DFT results

Calculations on tetragonal perovskite O3PbTi with PET-MAD-S 1.6 (machine-learned potential) yield a volume of the conventional unit cell of 65.36 Å³ and a number of atoms in the cell of 5. With optB88-vdW, we obtain for orthorhombic AlAs2B3N2 (Pmm2) a cell volume of 113.2 Å³ and a number of formula units Z of 1. With r2SCAN, we obtain for ScPdCuAu (P4/nmm) a cell volume V (Z = 2) of 128.3 Å³ and a volume per atom of 16.04 Å³. Calculations on Zn(OH)2 (P-3m1) with r2SCAN+rVV10 yield a cell volume V of 39.50 Å³ and a number of atoms in the cell of 5. Calculations on tetragonal GaNb2Rh4Zn (P4/mmm) with r2SCAN yield a cell volume (8 atoms) of 118.2 Å³. With r2SCAN+D3(BJ), we obtain for tetragonal CuSe (P4/nmm) a unit cell volume (4 atoms) of 74.97 Å³. Calculations on tetragonal LiN2P (I-42d) with r2SCANh yield a unit cell volume of 147.5 Å³ and a number of atoms in the cell of 16. Calculations on orthorhombic GeSi (Imm2) with SevenNet-l3i5 (machine-learned potential) yield a unit cell volume of 439.4 Å³, a number of formula units Z of 10 and a volume per atom of 21.97 Å³. Calculations on Ba4SbBiO (I4mm) with HSE06 yield a unit cell volume of 519.6 Å³ and a number of formula units Z of 2. With r2SCAN+U+rVV10, we obtain for KNaCoBr4 (P21/m) a volume of the conventional unit cell (Z = 2) of 418.5 Å³ and a volume per atom of 29.89 Å³. Calculations on trigonal I6SnSr2 (P-3m1) with r2SCAN+rVV10 yield a unit-cell volume (18 atoms) of 785.7 Å³ and a volume per atom of 43.65 Å³. Calculations on rhombohedral Ca2MgZn3 (R-3m) with HSE06 yield a unit cell volume (hexagonal axes) of 405.7 Å³ and a number of atoms in the cell of 18. Calculations on monoclinic As2BaCl8 (C2/m) with vdW-DF-cx yield a conventional cell volume (Z = 2) of 598.9 Å³. Calculations on TaFe2B2 (Pmc21) with r2SCAN yield a conventional cell volume of 100.3 Å³, a number of atoms in the cell of 10 and a volume per atom of 10.03 Å³. Calculations on trigonal Bi2Pb2Te5 (P-3m1) with rev-vdW-DF2 yield a cell volume of 317.4 Å³, a number of atoms in the cell of 9 and a volume per atom of 35.26 Å³. Calculations on Fe6O (P-31m) with PET-OMat-S (machine-learned potential) yield a unit cell volume (7 atoms) of 97.44 Å³. Calculations on orthorhombic Ag2F4Hg (Pbam) with r2SCAN+rVV10 yield a volume of the unit cell of 205.8 Å³ and a number of atoms in the cell of 14. Calculations on rhombohedral BiCsF6K2 (R3) with PET-MAD-S 1.6 (machine-learned potential) yield a volume of the conventional unit cell (hexagonal axes, 30 atoms) of 654.5 Å³. With LDA+U, we obtain for rhombohedral Cl2S2U (R-3m) a unit cell volume (hexagonal axes, 15 atoms) of 380.0 Å³. With r2SCAN+rVV10, we obtain for orthorhombic In2Se (Pnnm) a conventional cell volume of 666.7 Å³, a number of formula units Z of 8 and a volume per atom of 27.78 Å³. Calculations on tetragonal Bi2Cu2O4Se2Zr (I4/mmm) with r2SCAN+D3(BJ) yield a cell volume V (22 atoms) of 334.1 Å³ and a volume per atom of 15.19 Å³. Calculations on monoclinic Ge3Ta2Zr2 (C2/m) with r2SCAN yield a unit cell volume (Z = 2) of 256.4 Å³. With r2SCAN, we obtain for chalcopyrite As2CdSn a unit cell volume (Z = 4) of 454.6 Å³. With BLYP, we obtain for rhombohedral GaNi2Y (R-3m) a volume of the unit cell (hexagonal axes, 12 atoms) of 211.2 Å³. Calculations on tetragonal BrCl5Cs2Ge (I4mm) with HSE06 yield a volume of the conventional unit cell of 592.4 Å³ and a number of formula units Z of 2. With PET-OMAD-S (machine-learned potential), we obtain for BeCu2SiS4 (I-4) a cell volume V of 259.5 Å³ and a number of formula units Z of 2. Calculations on orthorhombic CoGa2O6Pt (Pbam) with r2SCAN+U yield a unit cell volume of 428.0 Å³, a number of formula units Z of 4 and a volume per atom of 10.70 Å³. Calculations on hexagonal Cl3La with PET-OMAD-S (machine-learned potential) yield a unit cell volume (Z = 2) of 218.5 Å³. With MACE-MPA-0 (machine-learned potential), we obtain for rhombohedral BaCa2In2Mg2 (R-3m) a volume of the unit cell (hexagonal axes, Z = 3) of 687.9 Å³ and a volume per atom of 32.76 Å³. With r2SCAN+U, we obtain for Fe6O7 (R3) a cell volume (hexagonal axes) of 464.1 Å³ and a number of atoms in the cell of 39. With PBE, we obtain for orthorhombic Li2N2PbSr (Fmmm) a cell volume V (48 atoms) of 855.5 Å³ and a volume per atom of 17.82 Å³. With PET-MAD-S 1.6 (machine-learned potential), we obtain for trigonal C6Nb2Si3Ta (P3m1) a cell volume V (Z = 1) of 146.9 Å³ and a volume per atom of 12.25 Å³.